First-principles data

1. Bi(0001) on Y2Si2O7(110) (thortveitite structure): r2SCAN+rVV10 (remark: this method failed a lab check: a work of adhesion's change between two substrates) work of separation 0.330 J/m², work of adhesion (at most twice the metal's surface energy) 0.335 J/m², contact angle 85.6 degrees
2. cubic Cr (111) on a hexagonal La (0001) substrate: r2SCAN+rVV10 work of separation 2.98 J/m², shortest distance across 2.73 Å, contact potential 0.50 eV